DFT results

| Formula | Space group | Functional | Result |
|---|---|---|---|
| TiNb₃Sn₂B₂ | P3m1, #156 | r²SCAN | g(EF) 0.48 per eV per atom |
| Ag₂HgSnSe₂S₂ | P1, #1 | r2SCAN+rVV10 | lowest E_f (antisite pair) 0.20 eV |